Tl2Nb3Se6 (space group #155) was studied in DFT-r2SCAN, where its unit cell volume (hexagonal axes) equals 812.8 Å³ and its number of atoms in the cell equals 33.
Within rev-vdW-DF2, PtCu3 (space group Pm-3m) is found to have a cell volume (4 atoms) of 50.92 Å³.
AlLaRu2Ge2 (space group P4mm) was studied in DFT-PBEsol, where its unit cell volume (Z = 1) equals 114.5 Å³ and its volume per atom equals 19.09 Å³.
Within DFT-r2SCAN, Ta4Ge4As3Se (space group #99) is found to have a volume of the unit cell of 204.8 Å³ and a number of atoms in the cell of 12.
Within DFT-PBEsol, Zr3ScCd4 (space group #107) is found to have a unit-cell volume of 339.2 Å³, a number of formula units Z of 2 and a volume per atom of 21.20 Å³.
Pb2SeTe (space group P4/mmm) was studied in GFN1-xTB (tight binding), where its volume of the unit cell equals 113.2 Å³, its number of atoms in the cell equals 4 and its volume per atom equals 28.30 Å³.
Within DFT-r2SCAN, KInI4 (space group #141) is found to have a unit cell volume of 1266 Å³, a number of formula units Z of 4 and a volume per atom of 52.76 Å³.
CsMgAgSe2 (space group #67) was studied in PET-OMAD-S+D3(BJ) (machine-learned potential), where its volume of the conventional unit cell (20 atoms) equals 537.4 Å³.
Within MACE-MPA-0 (machine-learned potential), MnFe2Ni9 (space group #123) is found to have a cell volume V of 135.1 Å³ and a number of formula units Z of 1.
Within DFT-r2SCAN, SrAg3Zn (space group #194) is found to have a cell volume V of 220.3 Å³ and a number of formula units Z of 2.
Within HISS, NaCuHgSiS4 (space group #82) is found to have a volume of the unit cell (16 atoms) of 343.0 Å³ and a volume per atom of 21.43 Å³.
Within DFT-r2SCAN, Li2SiSe2S (space group #36) is found to have a volume of the unit cell of 523.2 Å³ and a number of formula units Z of 4.
Within DFT-r2SCAN, Ba2Zn5Si (space group #63) is found to have a cell volume V (Z = 4) of 746.2 Å³.
Ti5VN6 (space group #12) was studied in DFT (LDA), where its unit cell volume (24 atoms) equals 214.6 Å³ and its volume per atom equals 8.941 Å³.
TiGeSi (space group #43) was studied in optB88-vdW, where its volume of the conventional unit cell equals 372.6 Å³, its number of formula units Z equals 8 and its volume per atom equals 15.52 Å³.
PtPd2Ni6 (space group #12) was studied in EAM (force field), where its unit cell volume (Z = 2) equals 218.4 Å³.
Am2O2Se (space group P-3m1) was studied in DFT-r2SCAN, where its conventional cell volume (Z = 1) equals 93.95 Å³ and its volume per atom equals 18.79 Å³.
RhBiSe (space group #198) was studied in SevenNet-l3i5 (machine-learned potential), where its cell volume V equals 260.9 Å³ and its number of formula units Z equals 4.
Within DFT-r2SCAN, MgNi5Al6 (space group #65) is found to have a conventional cell volume of 300.7 Å³, a number of atoms in the cell of 24 and a volume per atom of 12.53 Å³.
Within r2SCAN+rVV10, Ba4Gd4Th12As19 (space group #160) is found to have a volume of the conventional unit cell (hexagonal axes, Z = 3) of 3366 Å³.
Within r2SCAN+SOC, Ta6IrRh (space group #200) is found to have a unit cell volume of 135.6 Å³ and a number of formula units Z of 1.
Within r2SCAN+rVV10, copper hydroxyfluoride (space group #19) is found to have a cell volume V of 136.0 Å³ and a number of formula units Z of 4.
Ti2S3Te (space group #31) was studied in rVV10, where its volume of the conventional unit cell equals 270.7 Å³ and its number of atoms in the cell equals 12.
Within PBE+D3(BJ), BiGaSe2Te (space group #160) is found to have a cell volume V (hexagonal axes, Z = 3) of 398.3 Å³.
Within DFT-r2SCAN, Ce2ZrO6 (space group #15) is found to have a unit-cell volume of 463.3 Å³ and a number of atoms in the cell of 36.
IrCoSi2 (space group #4) was studied in PET-OMat-S (machine-learned potential), where its unit cell volume (8 atoms) equals 98.54 Å³.
full-Heusler HfRu2Sn was studied in r2SCAN+SOC, where its volume of the conventional unit cell equals 262.3 Å³ and its number of atoms in the cell equals 16.
Within DFT-r2SCAN, CaPtGa4 (space group #63) is found to have a conventional cell volume (Z = 4) of 442.8 Å³.
Within DFT-PBEsol, Y2CuAg (space group #38) is found to have a cell volume (8 atoms) of 178.7 Å³ and a volume per atom of 22.34 Å³.
Within r2SCAN+rVV10, 1T-iron ditelluride (space group #164) is found to have a unit cell volume of 73.65 Å³ and a number of atoms in the cell of 3.
FeIrNi2 (space group P-3m1) was studied in DFT-PBE, where its unit cell volume (4 atoms) equals 49.46 Å³ and its volume per atom equals 12.36 Å³.
Within DFT-PBE, lead zirconate (space group #38) is found to have a volume of the conventional unit cell of 151.2 Å³ and a number of atoms in the cell of 10.